r2SCAN+rVV10 run on orthorhombic BaIBr (space group Pnma) finished: unit cell volume = 442.7 Å³, number of atoms in the cell = 12, volume per atom = 36.89 Å³
r2SCAN+rVV10 run on SrCa4Se5 (space group C2/m) finished: unit cell volume = 533.8 Å³, number of formula units Z = 2
r²SCAN run on tetragonal CaAl₂S₄ (space group I422) finished: unit cell volume (Z = 2) = 308.0 Å³
r²SCAN run on orthorhombic Mg₆Pd₃Sn (space group Cmmm) finished: unit cell volume (Z = 4) = 772.4 Å³
HSE06 run on rhombohedral PaV₃O₆ (space group R3) finished: unit cell volume (hexagonal axes) = 349.5 Å³, number of formula units Z = 3
r²SCAN run on monoclinic Li₂UZr₂Se₆ (space group C2/m) finished: unit cell volume (Z = 2) = 518.3 Å³
r2SCAN+D3(BJ) run on CTe2 (space group Cmce) (remark: doubtful: two programs disagree under rev-vdW-DF2) finished: unit cell volume = 409.3 Å³, number of formula units Z = 4
r²SCAN run on monoclinic La₂Zn₂O₅ (space group Cc) finished: unit cell volume = 512.6 Å³, number of atoms in the cell = 36
r2SCAN+U+rVV10 run on FeTe (space group Cmme) finished: unit cell volume = 212.2 Å³, number of formula units Z = 4
PBEsol+D3(BJ) run on BSe (space group Fmm2) finished: unit cell volume = 251.4 Å³, number of formula units Z = 8
MEAM (force field) run on Fe2CoMn3 (space group P2/m) finished: unit cell volume = 71.19 Å³, number of atoms in the cell = 6, volume per atom = 11.87 Å³
HSE06 run on Ti3Pt4 (space group I4/mmm) finished: unit cell volume = 221.6 Å³, number of atoms in the cell = 14
LDA run on monoclinic H₄SnN₂F₂ (space group C2/m) finished: unit cell volume (Z = 2) = 156.5 Å³
PBEsol run on monoclinic ZnSnO₃ (space group C2/m) finished: unit cell volume = 244.3 Å³, number of formula units Z = 4
r²SCAN run on monoclinic AgInP₂O₇ (space group P2₁/c) finished: unit cell volume = 569.8 Å³, number of formula units Z = 4
r²SCAN run on Mn2Ru(CN)6 (space group P-31m) finished: unit cell volume (15 atoms) = 211.8 Å³, volume per atom = 14.12 Å³
PET-MAD-S 1.6+D3(BJ) (machine-learned potential) run on Y2CBrCl (space group P1) finished: unit cell volume = 343.4 Å³, number of atoms in the cell = 15
PBE run on monoclinic Nb₂V₂CN₃ (space group Cm) finished: unit cell volume (16 atoms) = 160.9 Å³
SevenNet-0 (machine-learned potential) run on cubic Cs₂NaAlH₆ (space group Fm3̄m) finished: unit cell volume = 654.1 Å³, number of formula units Z = 4
RPBE run on Zn5S2Se2Te (space group R3m) finished: unit cell volume (hexagonal axes) = 751.7 Å³, number of formula units Z = 3, volume per atom = 25.06 Å³
optB88-vdW run on cubic NbRh₃ (space group Pm3̄m) finished: unit cell volume = 59.00 Å³, number of atoms in the cell = 4
PBEsol run on monoclinic CaHPO₄ (space group P2₁) finished: unit cell volume (14 atoms) = 150.2 Å³, volume per atom = 10.73 Å³
PET-OMat-S (machine-learned potential) run on CuAg7Cd4 (space group P-3m1) finished: unit cell volume (Z = 1) = 233.2 Å³
r²SCAN run on monoclinic MnFe₅Al₆ (space group C2/m) finished: unit cell volume (24 atoms) = 303.6 Å³, volume per atom = 12.65 Å³
r2SCAN+rVV10 run on C3H10Cu2N14 (space group P-1) finished: unit cell volume (Z = 2) = 577.7 Å³
r2SCAN+U+rVV10 run on triclinic AcFe₂Cl₈ (space group P1̄) finished: unit cell volume (Z = 2) = 592.5 Å³
r²SCAN run on orthorhombic ZrRe₄B₅ (space group Cmcm) finished: unit cell volume (40 atoms) = 421.2 Å³
PBEsol run on orthorhombic GaB₂As₃ (space group Imm2) finished: unit cell volume = 194.9 Å³, number of atoms in the cell = 12, volume per atom = 16.24 Å³
r²SCAN run on Ba3MoO6 (space group P21/c) finished: unit cell volume = 337.8 Å³, number of atoms in the cell = 20, volume per atom = 16.89 Å³
r2SCAN+rVV10 run on monoclinic YPSe₃ (space group Pc) finished: unit cell volume = 500.8 Å³, number of formula units Z = 4
PBEsol run on rock-salt AgBr finished: unit cell volume = 183.5 Å³, number of atoms in the cell = 8
MACE-MPA-0+D3(BJ) (machine-learned potential) run on monoclinic In₅GaAs₅P (space group Pm) finished: unit cell volume (12 atoms) = 326.7 Å³